DFT results

DFT-LDA predicts that monoclinic Cd2ZnTe3 in #5 has a volume of the conventional unit cell (Z = 4) of 750.3 Å³.
r2SCAN+rVV10 predicts that Sc2GeF8 in Pm has a volume of the conventional unit cell of 179.3 Å³ and a number of formula units Z of 1.
HSE06 hybrid DFT predicts that tetragonal Pb2HgSeTe2 in #139 has a volume of the conventional unit cell of 387.0 Å³ and a number of formula units Z of 2.
r2SCAN meta-GGA predicts that cubic LiYAuAl in #216 has a volume of the conventional unit cell (Z = 4) of 295.2 Å³ and a volume per atom of 18.45 Å³.
r2SCAN+rVV10 gives orthorhombic Ca2CdAs2 in #36 a volume of the conventional unit cell (Z = 4) of 501.2 Å³.
vdW-DF3-opt1 predicts that monoclinic CrCu4 in #12 has a volume of the conventional unit cell of 113.3 Å³, a number of atoms in the cell of 10 and a volume per atom of 11.33 Å³.
SevenNet-l3i5 (machine-learned potential) predicts that La3Pd2 in I4/mmm (remark: doubtful: it relaxed to a cell whose proportions differ from the given one's by over 8%) has a volume of the conventional unit cell of 280.3 Å³ and a number of formula units Z of 2.
DFT (PBEsol) predicts that cubic Na3AlF6 (sodium hexafluoroaluminate) in #225 has a volume of the conventional unit cell (Z = 4) of 501.0 Å³ and a volume per atom of 12.53 Å³.
r2SCAN meta-GGA gives orthorhombic MgPt2In in #25 a volume of the conventional unit cell of 66.72 Å³, a number of atoms in the cell of 4 and a volume per atom of 16.68 Å³.
DFT (PBEsol) predicts that orthorhombic LiMg4PdF12 in #18 has a volume of the conventional unit cell of 407.9 Å³, a number of formula units Z of 2 and a volume per atom of 11.33 Å³.
r2SCAN meta-GGA predicts that rhombohedral CrZrTi2S6 in #146 has a volume of the conventional unit cell (hexagonal axes, 30 atoms) of 564.6 Å³.
BLYP gives ErPdBi in F-43m a volume of the conventional unit cell of 316.1 Å³, a number of formula units Z of 4 and a volume per atom of 26.34 Å³.
DFT-LDA predicts that trigonal RuIrAgTi in #156 has a volume of the conventional unit cell (4 atoms) of 58.12 Å³ and a volume per atom of 14.53 Å³.
DFT (PBEsol) gives L21 ThAu2In a volume of the conventional unit cell of 353.8 Å³ and a number of formula units Z of 4.
r2SCAN meta-GGA predicts that triclinic CaGd4O7 in #2 has a volume of the conventional unit cell of 717.1 Å³, a number of atoms in the cell of 48 and a volume per atom of 14.94 Å³.
DFT (PBEsol) predicts that tetragonal Nb8Fe in #139 has a volume of the conventional unit cell (Z = 2) of 298.7 Å³.